(10-10) Ti₃Pd₄In₂ surface (P-3m1), 11.5 Å film / r²SCAN / net magnetic moment 0.3 μB per atom
Rb₂AgCuF₆ (Fm-3m) / r2SCAN+U / net magnetic moment 0.0 μB per atom
TiNi4Zn3 (Pmma) / r²SCAN / net magnetic moment 0.0 μB per atom
RbRhUSe₃ (Cmcm) / r2SCAN+rVV10 / net magnetic moment 0.0 μB per atom
Ti₅In₂Sn (I4/mmm) / r²SCAN / net magnetic moment 0.0 μB per atom
Ga₂SnI₆ (R3) / r²SCAN / net magnetic moment 0.0 μB per atom